When Er3Si5 in contact with Si(110), with segregated Se is calculated with r2SCAN with HSE06 band edges (remark: this method failed its lab check; 4f levels left out), the n-type barrier height is 0.36 eV and the p-type barrier height is 0.76 eV. When Fm-3m Au(111) on P-31m SrSb2O6(10-11) is calculated with r2SCAN+rVV10 with HSE06 band edges (remark: this method failed a lab check: a barrier's change between two metals on one substrate), the n-type barrier height is 1.58 eV and the p-type barrier height is 3.27 eV. When a Mo2B(101) (I4/mcm)/Rb2CaH4(001) (I4/mmm) Schottky contact is calculated with r2SCAN+rVV10 with HSE06 band edges (remark: this method failed a lab check: a barrier's change between two metals on one substrate), the n-type barrier height is 1.12 eV and the p-type barrier height is 3.30 eV. When Pt7Cu in contact with GaAs(110) is calculated with r2SCAN with HSE06 band edges (remark: this method failed its lab check), the n-type barrier height is 0.66 eV and the p-type barrier height is 0.56 eV. When Ir(111)/LaInO3(001) (orthorhombic perovskite type) is calculated with r2SCAN+rVV10 with HSE06 band edges, the n-type barrier height is 1.98 eV. We ran r2SCAN+rVV10 with HSE06 band edges on R32 Ni3S2(10-11) on Fd-3m Si(110) (remark: this method failed a lab check: a barrier's change between two metals on one substrate) and found that its n-type barrier height is 0.51 eV and its p-type barrier height is 0.60 eV. When a TaO2(100) (P42/mnm)/WSe2(0001) (P63/mmc) Schottky contact is calculated with r2SCAN+rVV10 with HSE06 band edges (remark: this method failed a lab check: a barrier's change between two metals on one substrate), the n-type barrier height is 0.49 eV and the p-type barrier height is 0.92 eV. We ran r2SCAN+rVV10 with HSE06 band edges on a HfC(100) (Fm-3m)/Ba3GeO(010) (Pnma) Schottky contact (remark: this method failed a lab check: a barrier's change between two metals on one substrate) and found that its n-type barrier height is 0.658 eV and its p-type barrier height is -0.0780 eV. When PtGe2 in contact with 3C-SiC(100) is calculated with r2SCAN with HSE06 band edges (remark: this method failed its lab check), the n-type barrier height is 0.47 eV and the p-type barrier height is 1.75 eV. When Gd in contact with InGaAs2(001) is calculated with r2SCAN with HSE06 band edges (remark: this method failed a lab check: a barrier's change between two contacts on one III–V crystal; this method failed a lab check: a barrier's change between two nitrides or other such compounds on Si or Ge; 4f levels left out), the n-type barrier height is -0.278 eV and the p-type barrier height is 0.797 eV. When a Ti3Ge(110) (I-4)/CdTe(110) (F-43m) Schottky contact is calculated with r2SCAN+rVV10 with HSE06 band edges (remark: this method failed a lab check: a barrier's change between two metals on one substrate), the n-type barrier height is 0.19 eV and the p-type barrier height is 1.10 eV. When a BaNbO3(100) (Pm-3m)/SrHfO3(010) (Pnma) Schottky contact is calculated with r2SCAN+rVV10 with HSE06 band edges (remark: this method failed a lab check: a barrier's change between two metals on one substrate), the n-type barrier height is 1.16 eV and the p-type barrier height is 4.58 eV.